{"formula": "Ti2SbN", "sg": "P63/mmc, No. 194", "xc": "r2SCAN", "volume of the unit cell (8 atoms) [Å³]": 116.0, "volume per atom [Å³]": 14.50}
{"formula": "Pt5AlGa", "sg": "P4/mmm, No. 123", "xc": "HSE06", "volume of the unit cell (Z = 1) [Å³]": 108.7}
{"formula": "Mg2MnH7", "sg": "P-421m, No. 113", "xc": "r2SCAN", "volume of the unit cell (Z = 2) [Å³]": 145.8}
{"formula": "IrCoAl2", "sg": "Fm-3m, No. 225", "xc": "LDA", "volume of the unit cell [Å³]": 195.5, "number of formula units Z": 4}
{"formula": "GeSi4C5", "sg": "R3m, No. 160", "xc": "PBEsol", "volume of the unit cell (hexagonal axes, 30 atoms) [Å³]": 319.5}
{"formula": "LiN3", "sg": "R-3m", "xc": "PBEsol", "volume of the unit cell (hexagonal axes, Z = 3) [Å³]": 130.2}
{"formula": "Ruddlesden-Popper Ba3Zr2S7", "sg": "P42/mnm, No. 136", "xc": "r2SCAN", "volume of the unit cell [Å³]": 1293, "number of atoms in the cell": 48}
{"formula": "BST50 (BaSrTi2O6)", "sg": "Pm, No. 6", "xc": "PET-OMAD-S (machine-learned potential)", "volume of the unit cell (10 atoms) [Å³]": 122.6}
{"formula": "Li2Ga2Se3Te", "sg": "R3m", "xc": "PBE+D3(BJ)", "volume of the unit cell (hexagonal axes) [Å³]": 536.7, "number of formula units Z": 3}
{"formula": "AuTaO3", "sg": "P2/m", "xc": "r2SCAN+rVV10", "volume of the unit cell (5 atoms) [Å³]": 71.30}
{"formula": "Na2ZnAl2O5", "sg": "C2/m, No. 12", "xc": "r2SCAN", "volume of the unit cell [Å³]": 378.8, "number of formula units Z": 4}
{"formula": "TiSi3NbC5", "sg": "P3m1, No. 156", "xc": "GAM", "volume of the unit cell (10 atoms) [Å³]": 115.9}
{"formula": "Ba2Fe2Zn2GeAs3", "sg": "Pm", "xc": "r2SCAN", "volume of the unit cell (Z = 1) [Å³]": 222.6}
{"formula": "Sc4In2O", "sg": "I4/mmm, No. 139", "xc": "SevenNet-0 (machine-learned potential)", "remark": "doubtful: it relaxed to a cell whose proportions differ from the given one's by over 8%", "volume of the unit cell [Å³]": 297.6, "number of atoms in the cell": 14}
{"formula": "GeSnSSe", "sg": "Pmm2, No. 25", "xc": "rVV10", "volume of the unit cell [Å³]": 198.8, "number of formula units Z": 2}
{"formula": "Hf2MoTl", "sg": "Cmmm, No. 65", "xc": "r2SCAN", "volume of the unit cell [Å³]": 161.6, "number of atoms in the cell": 8}
{"formula": "Rb2AlHF4", "sg": "P4/mmm", "xc": "r2SCAN", "volume of the unit cell (Z = 1) [Å³]": 141.8}
{"formula": "Fr4Sb2S5", "sg": "C2, No. 5", "xc": "r2SCAN+rVV10", "volume of the unit cell (Z = 2) [Å³]": 880.0}
{"formula": "DyCd2SbO6", "sg": "R3, No. 146", "xc": "r2SCAN", "volume of the unit cell (hexagonal axes, 30 atoms) [Å³]": 394.8}
{"formula": "Os4Te3Se5", "sg": "Pm", "xc": "r2SCAN+rVV10", "volume of the unit cell [Å³]": 241.4, "number of formula units Z": 1, "volume per atom [Å³]": 20.12}
{"formula": "CBiO3", "sg": "R-3m, No. 166", "xc": "LDA", "volume of the unit cell (hexagonal axes) [Å³]": 383.0, "number of atoms in the cell": 30}
{"formula": "Pb3SSe2", "sg": "C2/c, No. 15", "xc": "HSE06", "volume of the unit cell (Z = 4) [Å³]": 682.8}
{"formula": "keatite (silica)", "sg": "P43212, No. 96", "xc": "Tersoff (force field)", "volume of the unit cell (36 atoms) [Å³]": 529.0}
{"formula": "NaMnFeAs2", "sg": "I-4m2, No. 119", "xc": "r2SCAN", "volume of the unit cell [Å³]": 204.8, "number of formula units Z": 2}
{"formula": "Sc2Mg", "sg": "Cmcm", "xc": "r2SCAN", "volume of the unit cell [Å³]": 287.5, "number of atoms in the cell": 12}
{"formula": "MgZr2Co2Si3", "sg": "Cmcm, No. 63", "xc": "r2SCAN", "volume of the unit cell [Å³]": 490.6, "number of formula units Z": 4}
{"formula": "Ti2InB2", "sg": "Cmmm, No. 65", "xc": "HSE06", "volume of the unit cell [Å³]": 125.3, "number of formula units Z": 2}
{"formula": "cobalt tantalate (CoTa2O6)", "sg": "Pbcn, No. 60", "xc": "r2SCAN+U", "volume of the unit cell [Å³]": 411.1, "number of atoms in the cell": 36}
{"formula": "ScHf3N2", "sg": "P63/mmc, No. 194", "xc": "r2SCAN", "volume of the unit cell [Å³]": 186.4, "number of formula units Z": 2}
{"formula": "NiBi2O6", "sg": "Pnnm, No. 58", "xc": "r2SCAN", "volume of the unit cell (Z = 2) [Å³]": 250.3}
{"formula": "In3B3Sb5As", "sg": "P3m1", "xc": "PBE", "volume of the unit cell [Å³]": 288.6, "number of formula units Z": 1}
{"formula": "YNiGe2", "sg": "R-3m, No. 166", "xc": "OFR2", "volume of the unit cell (hexagonal axes, Z = 3) [Å³]": 208.4}